First-principles data

compound, symmetry, case, functional, remark, result
Mo6TaTi2, C2/m, -, HSE06, -, density of states within about 0.2 eV of the Fermi level 0.692 states/eV per atom
Al3CuLa, I4mm, -, r2SCAN+SOC, -, density of states within about 0.2 eV of the Fermi level 0.261 states/eV per atom
AgBaBrI5, P1, -, MS-PBEl, "doubtful: the average over energy may be far from the value at the Fermi level itself, and can even change the other way", density of states within about 0.2 eV of the Fermi level 0.509 states/eV per atom
BaSi2Zn2, I4/mmm, "(100) face, 8.9 Å film", PBEsol, -, density of states within about 0.2 eV of the Fermi level 0.291 states/eV per atom
TiPtGe, P4/nmm, "+2.25% biaxial strain in the (001) plane, other dimensions held", rMS-RPBEl, -, "density of states within about 0.2 eV of the Fermi level 0.319 states/eV per atom; energy relative to the unstrained cell 13.17 meV/atom; mean in-plane stress, positive in tension 6.225 GPa"
ordered Mg0.6Zn0.2Cd0.2, Imm2, -, rMS-RPBEl, -, density of states within about 0.2 eV of the Fermi level 0.314 states/eV per atom
AgCu4Ir, P3m1, +2% uniaxial strain along [11-20], PBEsol, "doubtful: the average over energy may be far from the value at the Fermi level itself, and can even change the other way", density of states within about 0.2 eV of the Fermi level 0.534 states/eV per atom
Al5Pt2Ti, I4/mmm, -1.2% uniaxial strain along [100], HSE06, -, "density of states within about 0.2 eV of the Fermi level 0.265 states/eV per atom; energy relative to the unstrained cell 1.210 meV/atom; uniaxial stress, positive in tension -2.126 GPa"
CoCuSn4, I422, -, WC, -, density of states within about 0.2 eV of the Fermi level 0.594 states/eV per atom
VSn3, I4/mmm, -, HSE06, -, density of states within about 0.2 eV of the Fermi level 0.386 states/eV per atom; spin polarisation near the Fermi level -5.83 %
tetraindium tritelluride (In4Te3), R-3m, -, mTASK, -, density of states within about 0.2 eV of the Fermi level 0.399 states/eV per atom
Al2CuTa, P4/mmm, on the lattice of TaCuGa2, LDA, -, density of states within about 0.2 eV of the Fermi level 0.252 states/eV per atom; mean Fermi velocity 6.510 10⁵ m/s
BaMgCd, P-6m2, on the lattice of BaMgAg, revTPSS, -, density of states within about 0.2 eV of the Fermi level 1.108 states/eV per atom; mean Fermi velocity 3.798 10⁵ m/s
Au4Sn, I4/m, -, HSE06, -, density of states within about 0.2 eV of the Fermi level 0.255 states/eV per atom
HfTi3WC5, R3m, -, HSE06, -, density of states within about 0.2 eV of the Fermi level 0.151 states/eV per atom
tungsten dioxide (WO2), Fm-3m, -, r²SCAN, -, "density of states within about 0.2 eV of the Fermi level 1.535 states/eV per atom; mean Fermi velocity 1.925 10⁵ m/s; Drude plasma energy (mean over directions) 4.574 eV; resistivity times mean free path, ρλ (mean over directions) 5.316 10⁻¹⁶ Ω m²"